First-principles data

compound, symmetry, method, remark, result
Ta₃WCo₆, P1, EAM (force field), doubtful: it relaxed to a cell whose proportions differ from the given one's by over 8%, unit-cell volume (10 atoms) 133.2 Å³
PuGa₅, I4/mmm, r2SCAN, -, unit-cell volume 466.8 Å³; number of atoms in the cell 24; volume per atom 19.45 Å³
HZO, C2/m, r2SCAN, -, unit cell volume 352.1 Å³; number of atoms in the cell 24
Sn₂WSe₄Te₂, P3m1, r²SCAN+rVV10, -, cell volume 238.4 Å³; number of atoms in the cell 9
Ba3(AsO4)2, R-3m, r2SCAN, -, unit-cell volume (hexagonal axes) 616.6 Å³; number of formula units Z 3
CZTSe, I-42m, HSE06, -, volume of the unit cell 374.7 Å³; number of atoms in the cell 16
CaCl2-type platinum dioxide, -, WC, -, unit cell volume 63.93 Å³; number of atoms in the cell 6
Ga3Al2P3As2, R3m, PET-OMAD-S (machine-learned potential), -, volume of the unit cell (hexagonal axes) 636.8 Å³; number of formula units Z 3